Calculated properties

Formula; Symmetry; Case; Theory; Result
CsPbNiF6; P312; -; HSE06 hybrid DFT; "theoretical lowest direct bandgap 1.57 eV; theoretical band gap in the presence of spin-orbit coupling 1.19 eV"
O2V(M); -; (11-1)-oriented surface, O termination above V2O2; r2SCAN meta-GGA; local magnetic moment of the topmost V atoms 0.73 μ_B